Compound; Space group; System; Method; Result
VFeCoBe; F-43m; 57Fe Mössbauer resonance; DFT-r2SCAN; "Fe Mössbauer isomer shift with respect to α-iron -0.13 mm/s; quadrupole splitting (QS) at the Fe site 0.00 mm/s"
Zr3Ta3FeGa2; P-62m; 57Fe Mössbauer resonance; DFT-r2SCAN; "Fe Mössbauer isomer shift with respect to α-iron -0.60 mm/s; quadrupole splitting (QS) at the Fe site 1.39 mm/s; principal component of the electric field gradient at the iron site 8.34 ×10²¹ V/m²; electric field gradient asymmetry η at the iron nucleus 0.00"
C32H30Fe2N4O2; P-1; 57Fe Mössbauer spectrum; r²SCAN+rVV10; "Fe Mössbauer isomer shift with respect to α-iron 0.41 mm/s; quadrupole splitting (QS) at the Fe site 1.91 mm/s; principal component of the electric field gradient at the iron site 11.5 ×10²¹ V/m²; electric field gradient asymmetry η at the iron nucleus 0.04"
Fe2RhCu; Cmmm; 57Fe Mössbauer resonance; DFT-r2SCAN; "Fe Mössbauer isomer shift with respect to α-iron 0.11 mm/s; quadrupole splitting (QS) at the Fe site -0.57 mm/s; principal component of the electric field gradient at the iron site -3.20 ×10²¹ V/m²; electric field gradient asymmetry η at the iron nucleus 0.66; sphere-integrated spin moment of Fe 3.14 μ_B"